Within PET-OMat-S+D3(BJ) (machine-learned potential), TiPtSi (space group F-43m) is found to have a volume of the unit cell of 198.2 Å³ and a number of atoms in the cell of 12.